Calculated properties

formula  space group  system  theory  remark  result
ZrPtZnIn  F-43m  -  r2SCAN meta-GGA  -  colour CIELAB (L*) 74; colour CIELAB (a*) -1; colour CIELAB (b*) -1; colour CIELAB (C*) 2
Pb2As3O6Br  P2_1/m  hole carriers  HSE06 with spin–orbit coupling  -  highest power factor over relaxation time (300 K) 6.1 ×10¹⁰ W/(m K² s); highest power factor over relaxation time (600 K) 10 ×10¹⁰ W/(m K² s); highest power factor over relaxation time (900 K) 13 ×10¹⁰ W/(m K² s)
HgGeSe  Pmn2_1  hole carriers  r2SCAN with spin–orbit coupling  The undoped crystal's own electrons and holes change the coefficient by 10 μV/K or more up to 10¹⁹ per cm³ at 600 K and up to 10²⁰ at 900 K, and the second set's often at heavier doping and lower temperature too. Those values, of which some even have their sign reversed, hang on the gap, and on giving electrons and holes the same relaxation time. r2SCAN usually makes a gap too narrow. HSE06 gives these bands a gap of 0.45 eV  highest power factor over relaxation time (300 K) 14 ×10¹⁰ W/(m K² s); highest power factor over relaxation time (600 K) 37 ×10¹⁰ W/(m K² s); highest power factor over relaxation time (900 K) 66 ×10¹⁰ W/(m K² s)
Mg12As3N5  Ia-3d  -  r2SCAN+rVV10  -  density 3.03 g/cm³; energy above competing phases 124 meV/atom; cohesive energy 3.55 eV/atom
ZrSe2/Mo0.25W0.75S2 bilayer  -  -  HSE06 with r2SCAN's spin-orbit shift  -  calculated lower sheet's gap 2.05 eV; calculated upper sheet's gap 1.08 eV
TlNCl  Immm  -  r2SCAN+rVV10  -  hole density of states mass 3.6 m_e; effective density of valence states at 300 K 1.7e+20 per cm³; distance to the next valence band 0.00 eV
Ti4CO  I4_1md  -  r2SCAN meta-GGA  -  states at the Fermi level per eV per atom of its element (Ti 3d) 0.48; states at the Fermi level per eV per atom of its element (C 2p) 0.047; states at the Fermi level per eV per atom of its element (O 2p) 0.024
LiZnAs  P63mc  -  PET-OMAD-S (machine-learned potential)  -  lowest optical phonon at the zone centre (negative if imaginary) 86.57 cm⁻¹
CaNiF5  Immm  -  GGA-PBEsol  doubtful: it relaxed to a cell whose proportions differ from the given one's by over 8%  formation energy -2.58 eV per atom
YbPdH3  Pm-3m  -  r2SCAN meta-GGA  -  formation energy -0.57 eV per atom
Fe2Pd6Sb  Fmmm  -  r2SCAN meta-GGA  -  electrons per atom (filled shells, Sb 5p) 3.4; band centre from the Fermi level (filled shells, Sb 5p) -4.72 eV
ScYSe3  P2_1/m  -  HSE06 hybrid DFT  -  calculated smallest direct gap 1.929 eV; hole mass (harmonic mean over directions) 0.536 m_e; shear modulus (Hill average) 21.39 GPa; Young's modulus (Hill average) 53.66 GPa; Poisson's ratio (Hill average) 0.255; longitudinal speed of sound in a polycrystal 3.775 km/s
Rh2TiGe  I4/mmm  -  r2SCAN meta-GGA  -  permittivity at 633 nm (ε1) 18; permittivity at 633 nm (ε2) 24
TlCa2BiCl8  P2/m  -  r2SCAN+rVV10  -  electron mass (along [10−1]) 0.39 m_e; electron mass (along [101]) 4.8 m_e
Mg2CdIO6  R3  -  r2SCAN meta-GGA  -  hole mass (in the ab plane) 6.1 m_e; hole mass (along c) 36 m_e
ScAgTe2  P3m1  -  r2SCAN meta-GGA  -  shear modulus (Hill average) 15.04 GPa; Young's modulus (Hill average) 41.07 GPa; elastic constant C11 73.81 GPa; elastic constant C12 34.55 GPa; elastic constant C13 40.22 GPa
Cr3O8  C2/m  -  r2SCAN+U+rVV10 and HSE06  -  highest polar longitudinal frequency 1092 cm-1
TiNbPt6  P4/mmm  -  r2SCAN meta-GGA  -  Neel temperature 113 K; mean field temperature 142 K; Curie Weiss temperature 118 K; magnon bandwidth 285 meV
Hf2ZrTaFe8  P3m1  -  r2SCAN meta-GGA  -  states at Fermi level with spin-orbit coupling 0.58 per eV per atom; cohesive energy with spin-orbit coupling 5.35 eV/atom
YAu6Ga  C2/m  -  r2SCAN meta-GGA  -  elastic constant (C46) 2.6 GPa
Ba2HgB2S6  C2/m  -  r2SCAN meta-GGA  -  electron effective mass 0.55 electron masses
SrBaO4  C2  same cell size and shape as SrCaO4  HSE06 hybrid DFT  -  calculated smallest direct gap 4.304 eV
La3In2  I4/mmm  -  GGA-PBEsol  -  lowest optical phonon at the zone centre (negative if imaginary) 36.48 cm⁻¹
AgZr6N4  Cmcm  -  r2SCAN meta-GGA  -  reflectance (450 nm) 48 %; reflectance (550 nm) 54 %; reflectance (633 nm) 58 %; reflectance (650 nm) 58 %